1. LiAlSi in P4/nmm: PBEsol (remark: doubtful) unscreened plasma frequency along c 1.145 eV